Computed values

YbPuRu2 [R-3m] by DFT (r2SCAN) => m(Yb) -0.38 μB, m(Pu) 3.95 μB, m(Ru) -0.56 μB
Fr3FeBr5 [#72] by r2SCAN+U+rVV10 => m(Fe) 3.54 μB